DFT (r2SCAN) run on In₃Pd₁₂Sn (P4/mmm), substitutional Ge impurity at the In site (site 1 of 2), 1 out of 6 finished: substitutional energy = 0.58 eV
DFT (r2SCAN) run on C₂GeInNb₄ (P6̄m2) finished: Ge NQCC (absolute value) = 66.1 MHz, highest ν_NQR(Ge) = 11.0 MHz, principal EFG component Vzz at the C site = 0.00 ×10²¹ V/m²
r2SCAN with HSE06 band edges run on BeMgSe₂ (I4̄2d), native Be interstitial, at the defect's most favorable μ limit finished: energy of defect formation with the Fermi level at the gap centre = 2.02 eV
r2SCAN+rVV10 with HSE06 band edges run on I4/mmm La₂O₂Te(101)/P4₂/mnm SnO₂(110) heterojunction finished: ΔEv (La₂O₂Te relative to SnO₂) = 3.49 eV, ΔEc (La₂O₂Te relative to SnO₂) = 3.26 eV
r2SCAN+rVV10 with HSE06 band edges run on film of Pm3̄m HoMg(100) on P4̄m2 AlGaAs₂(001) [zincblende (100)] (remark: this method failed a lab check: a barrier's change between two metals on one substrate; 4f levels left out) finished: n-SBH = 0.76 eV, p-SBH = 0.99 eV
DFT (r2SCAN) run on Gd3ScO (Pm-3m) finished: principal EFG component Vzz at the Gd site = -13.9 ×10²¹ V/m², asymmetry parameter of the electric field gradient at Gd = 0.59, Gd NQCC (absolute value) = 427 MHz, highest ν_NQR(Gd) = 226 MHz, principal EFG component Vzz at the Sc site = 0.03 ×10²¹ V/m², principal EFG component Vzz at the O site = 0.39 ×10²¹ V/m²
DFT-PBEsol run on AgLa₄S₇ (C2/m) finished: cell volume per atom = 24.1 A^3/atom
DFT (r2SCAN) run on Al₃GaIn₂Sb₆ (Pm), neutral O interstitial, 24-atom cell, μi = μi(pure element) finished: formation energy E_f = -2.13 eV
DFT (r2SCAN) run on AlAuCaGa (Cmc2₁) finished: mean atoms-in-molecules (AIM) basin volume for Ca = 13.5 Å3, mean atoms-in-molecules (AIM) basin volume for Au = 30.9 Å3, mean atoms-in-molecules (AIM) basin volume for Ga = 21.2 Å3, mean atoms-in-molecules (AIM) basin volume for Al = 13.1 Å3
r2SCAN+rVV10 with HSE06 band edges run on Pbcn CaNb₂O₆(010)/I4̄2d SiO₂(110) heterojunction finished: ΔEv (CaNb₂O₆ relative to SiO₂) = 0.31 eV, ΔEc (CaNb₂O₆ relative to SiO₂) = -2.23 eV
r2SCAN shifted to the HSE06 gap run on Li₈O₆Os (P1̄) finished: refractive index for 589 nm light polarised at an angle of 36° to the a-axis = 1.97, refractive index n for 589 nm light polarised at 12° to the c axis = 2.02, real part of the refractive index at 589 nm with the electric field 4° off the b axis = 2.56
DFT-PBEsol run on AgCo₂Cu (I4/mmm) finished: density of states within about 0.2 eV of the Fermi energy = 1.104 states/eV per atom, average electron speed at the Fermi level = 2.696 10⁵ m/s, spin polarization P close to the Fermi level = -72.56 %, VRH shear modulus G = 51.57 GPa, Hill Young's modulus EH = 140.9 GPa, C11 = 216.0 GPa
r2SCAN+rVV10 run on AgLaS₃Sr (P2₁/m) finished: DOS effective mass md* of the conduction band = 1.3 m0, effective density of states for electrons at T = 300 K = 3.6e+19 cm⁻³, ΔE to next CB = 0.00 eV, effective mass of a hole (m*h) = 0.96 m0, density of states effective mass of holes = 1.4 m0, effective density of states at the valence band edge at 300 K = 4.3e+19 cm⁻³
DFT (r2SCAN) run on Cu₅PSn (P4/mmm) finished: calculated band gap Eg = 0.00 eV
r2SCAN+U run on BaBiCuLaO₅ (P4mm) finished: energy above the hull (EAH) = 83 meV atom⁻¹, crystal density = 7.16 g/cm^3, ΔEf with SOC = -2.193 eV per atom
GW (G0W0 from r2SCAN) run on lithium antimony hexafluoride (R3̄) finished: calculated minimum direct band gap = 10.60 eV, QP renormalization factor Z_VBM = 0.81, quasiparticle renormalization factor Z at the CBM = 0.87, calculated electronic band gap Eg with SOC included = 10.60 eV, calculated smallest same-k valence-to-conduction gap with SOC = 10.60 eV
r2SCAN+rVV10 run on Nb(110)–ML PtTe₂ interface (remark: the sheet didn't stay whole) finished: unrelaxed work of adhesion = 2.02 J/m2, monolayer–substrate separation = 2.46 Å, work function Φ of the contact = 4.66 eV, change in E_vac after adding the 2D layer = 0.00269 eV
AM05 run on Al₃Ru (C2/c) finished: density of states within about 0.2 eV of the Fermi energy = 0.695 states/eV per atom
DFT (r2SCAN) run on Al₂InN₅Sc₂ (R3̄m), ε_biax = -1.2% in the (0001) plane finished: lowest zone-center optical phonon frequency (negative if imaginary) = 105.0 cm-1, orientation-averaged phonon thermal conductivity at 300 K = 13.49 W/(m·K), κ_lat ⊥ c at 300 K = 16.46 W/(m·K), lattice thermal conductivity parallel to c (300 K) = 7.546 W/(m·K), orientation-averaged phonon thermal conductivity at 300 K for isotopically pure material = 13.50 W/(m·K)
r2SCAN+rVV10 run on GeRu2O7 (P21/m) finished: cell volume per atom = 10.3 A^3/atom
DFT (r2SCAN) run on As₂LiO₇Sc (C2) (remark: has imaginary modes) finished: high-frequency dielectric constant ε∞ = 3.21, optical refractive index = 1.79, double refraction = 0.021, reflectivity below the band gap = 0.080, electronic part of the polarisability (αel) = 13.9 Å³ per formula unit, highest longitudinal-optic (LO) polar mode frequency = 1007 cm-1
r2SCAN+rVV10 with HSE06 band edges run on P4̄m2 AlInAs₂(001) [zincblende (100)]/I4/mmm Ba₄Sb₂O(001) heterojunction finished: ΔEv (AlInAs₂ relative to Ba₄Sb₂O) = -0.41 eV, ΔEc (AlInAs₂ relative to Ba₄Sb₂O) = 0.03 eV
DFT (r2SCAN) run on CaMnP₂Ru (I4̄m2) finished: logarithmic volume derivative of the magnetic moment = 0.75, bulk modulus (K) = 102 GPa
hybrid DFT (HSE06) run on GePS (Pnna) finished: calculated band gap Eg = 2.66 eV